Calculated properties

r2SCAN gives YRhPtSi2 (P4/nmm, #129) a density of 8.79 g/cm³, a cohesive energy of 6.12 eV/atom and a states at Fermi level of 0.296 per eV per atom.
r2SCAN gives PrNiTeO6 (P-31c) a density of 6.02 g/cm³ and an energy above competing phases of -24 meV/atom.